Computed values

PET-OMat-S (machine-learned potential) run on As4 Cd1 Ge2 Sn1 (space group I-4, #82) (remark: doubtful: it relaxed to a cell whose proportions differ from the given one's by over 8%) finished: cell volume V (16 atoms) = 452.2 Å³
DFT (PBEsol) run on Sr7Mg16PtP16 (space group Cm) finished: cell volume V = 1808 Å³, number of atoms in the cell = 80